{"compound": "Hf3Pt2PdZnIn2", "space_group": "Amm2", "system": "(010) surface, 6.4 Å film", "method": "SevenNet-l3i5 (machine-learned potential)", "surface energy γ [J/m²]": 1.09}
{"compound": "Ca2Zn3Al", "space_group": "Cm", "method": "hybrid DFT (HSE06)", "calculated energy gap [eV]": 0.00}
{"compound": "vanadyl hydroxide (VO(OH)₂)", "space_group": "#15", "method": "hybrid DFT (HSE06)", "max abs(m) in V atomic spheres [μB]": 0.73, "max abs(m) in O atomic spheres [μB]": 0.10}
{"compound": "Ti3Mo3Ge2Si", "space_group": "P31m", "system": "neutral Mo vacancy, 27-atom cell", "method": "DFT (r2SCAN)", "displacement d_max of the most displaced host atom [angstrom]": 0.256}
{"compound": "Sr2P2Se6", "space_group": "R-3", "method": "r2SCAN+rVV10 shifted to the HSE06 gap", "long-wavelength index of refraction": 2.44, "optical dielectric constant": 5.93, "n at 589 nm": 2.60, "birefringence in the long-wavelength limit": 0.317, "birefringence Δn at 589 nm": 0.381, "constringence": 11}
{"compound": "LaCeIr₂Ga₆ intermetallic", "space_group": "#38", "method": "DFT (r2SCAN)", "atomic volume [Å³ per atom]": 19.4}
{"compound": "Ba₃AgAl intermetallic", "space_group": "#11", "method": "DFT (r2SCAN)", "shear elastic modulus [GPa]": 7.2, "E-modulus [GPa]": 19.0, "negative ratio of transverse to axial strain": 0.31, "crystallographic density D_x [g/cc]": 4.33, "incompressibility K [GPa]": 16.6, "elastic anisotropy (universal index)": 0.84}
{"compound": "Be₃HgS₂Se₂", "space_group": "#25", "system": "(001) biaxial strain, ε = +1.6%", "method": "DFT (r2SCAN)", "maximum distance from Se to its first-shell neighbors [angstrom]": 2.261, "strain along the (001) plane normal [%]": -1.451}
{"compound": "ordered CdS₀.₂₅Se₀.₇₅", "space_group": "#160", "system": "+2% equibiaxial strain in (0001), other strain components zero", "method": "PET-OMat-S (machine-learned potential)", "remark": "without LO-TO splitting", "highest Γ-point phonon frequency [cm^-1]": 246}
{"compound": "yttrium hexacyanocobaltate (YCo(CN)₆)", "space_group": "#194", "method": "hybrid DFT (HSE06)", "optical dielectric constant": 2.26, "refractive index": 1.50, "birefringence": 0.039, "normal-incidence reflectivity from ε_∞": 0.040, "electronic part of the polarisability (α_el) [Å³ per formula unit]": 21.8}
{"compound": "Si₀.₉Dy₀.₁O₁.₁₉N₀.₅₁/4H-SiC heterojunction", "method": "dielectric-dependent PBE0", "remark": "a learned potential made the glass; 4f levels left out", "calculated gate dielectric bandgap [eV]": 6.853}
{"compound": "Mg2MoPt9", "space_group": "P4/mmm", "method": "DFT (r2SCAN)", "n(Mo 4d) per atom summed over filled states": 5.1, "molybdenum 4d band centre (filled states only, Fermi level at zero) [eV]": -3.57, "n(Pt 5d) per atom summed over filled states": 9.0, "platinum 5d band centre (filled states only, Fermi level at zero) [eV]": -3.56}